Crystal & Space group & Functional & Real part of the dielectric function at 633 nm & Imaginary part of the dielectric function at 633 nm \\
\hline
AlZnAu$_2$Ba & I$\bar{4}$m2 & DFT-r2SCAN & -11 & 20 \\
Al$_3$AgCa$_3$Ge$_2$ & P$\bar{6}$2m & DFT-r2SCAN & 12 & 29 \\
BaMo2(PO4)3 & R-3c & r2SCAN+U & 2.9 & 0.01 \\
Fe$_3$MnTa$_4$ & P4/mmm & DFT-r2SCAN & 11 & 28 \\
RhMo$_3$V$_4$ & Pmmm & DFT-r2SCAN & -8.6 & 32 \\
Ir$_2$Zr$_3$ & P$\bar{3}$m1 & DFT-r2SCAN & 2.5 & 17 \\
Ga$_2$Rh$_3$La & P6/mmm & DFT-r2SCAN & -0.55 & 17 \\
MgPd4Zn2Ge & P4/mmm & DFT-r2SCAN & -8.1 & 7.4 \\
Ga$_2$Ir$_2$Sr & Fddd & DFT-r2SCAN & 3.5 & 14 \\
Lu4Ru7Ge6 & Im-3m & DFT-r2SCAN & 4.7 & 25 \\
Ni$_6$Nb$_2$Ta$_5$ & R$\bar{3}$m & DFT-r2SCAN & -3.7 & 23 \\
InHf$_2$B & R$\bar{3}$m & DFT-r2SCAN & 5.6 & 15 \\
Pt$_3$Ca$_2$GeSi$_4$ & P$\bar{4}$m2 & DFT-r2SCAN & -5.0 & 16 \\
Ir$_2$NiFe & I$\bar{4}$m2 & DFT-r2SCAN & -2.1 & 47 \\
In$_2$AuNa & Cmcm & DFT-r2SCAN & -8.9 & 20 \\
Ag$_2$RhMg & P4/mmm & DFT-r2SCAN & -3.6 & 19 \\
ZnPt$_2$Rh$_2$ & C2/m & DFT-r2SCAN & -19 & 39 \\
ScHf2Pt3 & Pmmn & DFT-r2SCAN & -3.0 & 11 \\
Ca5Zn3 & P4/mmm & DFT-r2SCAN & -10 & 5.3 \\
Zr$_2$Hf$_3$As$_2$ & C2/m & DFT-r2SCAN & 1.4 & 21 \\
Sc$_6$SbS$_5$ & C2/m & DFT-r2SCAN & -1.3 & 4.1 \\
Zn$_3$Y$_2$Ge & Pmm2 & DFT-r2SCAN & -2.7 & 11 \\
Sn$_2$Au$_2$Sr & I4/mmm & DFT-r2SCAN & -11 & 8.5 \\
Zr3GeN & Cmcm & DFT-r2SCAN & 2.8 & 17 \\